First-principles data

Task: estimate the r²SCAN+rVV10 result for Hf5Al3N(10-10) [P63/mcm] with a Pt(110) [Fm-3m] overlayer.
Answer: interfacial work of separation 5.44 J/m^2, shortest film–substrate distance 2.41 Å and contact potential difference Φ(Pt) − Φ(Hf5Al3N) 0.708 eV

Task: estimate the r²SCAN result for ZrFe5Ge (P63/mmc).
Answer: D_calc 7.63 g/cm^3, E_compound − E_competing phases 338 meV/atom, atomisation energy per atom 4.63 eV atom⁻¹ and density of states at the Fermi level 0.62 per eV per atom

Q: What does RPBE give for the (110) surface plane of Ni3Ta2 (P4/nmm, #129)?
A: The H adsorption energy (RPBE) is -0.788 eV, the CO adsorption energy (RPBE) is -2.34 eV and the RPBE adsorption energy difference ΔE_H − ΔE_CO is 1.55 eV.

Task: estimate the r²SCAN+U+rVV10 result for the (001) surface plane of MnNbOF5·4H2O (P21, #4).
Answer: surface energy 0.41 J/m^2

Q: What does r²SCAN+U give for RuNiBa2O6 (Fm-3m, #225)?
A: The R(450 nm) is 37 %, the R(550 nm) is 33 %, the R(633 nm) is 32 % and the R(650 nm) is 31 %.

Task: estimate the r²SCAN result for Ag5PtCa6 (Cmmm, #65).
Answer: Im ε_inter at ħω = 0.5 eV 19, Im ε_inter at ħω = 0.75 eV 8.0, Im ε_inter at ħω = 1 eV 7.7, Im ε_inter at ħω = 1.25 eV 11, Im ε_inter at ħω = 1.5 eV 10 and Im ε_inter at ħω = 2 eV 7.7

Task: estimate the PET-OMAD-S (machine-learned potential) result for Cu3LiSSe (P3m1, #156).
Answer: volume 19.7 Å³ per atom

Q: What does r²SCAN give for CaLa2Au2 (P4/mbm)?
A: The Im ε_inter at ħω = 0.5 eV is 84, the Im ε_inter at ħω = 0.75 eV is 51, the Im ε_inter at ħω = 1 eV is 34, the Im ε_inter at ħω = 1.25 eV is 25, the Im ε_inter at ħω = 1.5 eV is 23 and the Im ε_inter at ħω = 2 eV is 11.

Q: What does r²SCAN+SOC give for Cu2C3S3 (P-1, #2) (remark: The undoped crystal's own electrons and holes change the coefficient by 10 μV/K or more up to 10²¹ per cm³ at 300 K, up to 10²¹ at 600 K and up to 10²¹ at 900 K, and the second set's often at heavier doping and lower temperature too. Those values, of which some even have their sign reversed, hang on the overlap, and on giving electrons and holes the same relaxation time. r2SCAN can close a real gap. HSE06 gives these bands no gap)?
A: The undoped Seebeck coefficient along the best-conducting direction at room temperature is -31 μV/K, the undoped Seebeck coefficient along the best-conducting direction at 600 K is -49 μV/K, the undoped Seebeck coefficient along the best-conducting direction at 900 K is -52 μV/K, the S (undoped, second-best conducting axis, 300 K) is -23 μV/K, the S (undoped, second-best conducting axis, 600 K) is -39 μV/K and the S (undoped, second-best conducting axis, 900 K) is -45 μV/K.

Q: What does HSE06+SOC give for holes in NiLiH3 (Pm-3m, #221)?
A: The thermoelectric power at room temperature and a carrier density of 1e+18 cm⁻³ is -4 μV/K, the thermoelectric power at room temperature and a carrier density of 1e+19 cm⁻³ is -4 μV/K, the thermoelectric power at room temperature and a carrier density of 1e+20 cm⁻³ is -4 μV/K and the thermoelectric power at room temperature and a carrier density of 1e+21 cm⁻³ is 1 μV/K.

Q: What does GGA-PBEsol give for In12Cr (Im-3, #204) (remark: not the ground state)?
A: The K0 is 45 GPa.

Task: estimate the PET-MAD-S 1.6 (machine-learned potential) result for Sb8S9 (R-3m, #166) (remark: doubtful: it includes the strain energy of another functional's geometry).
Answer: formation energy -0.21 eV atom⁻¹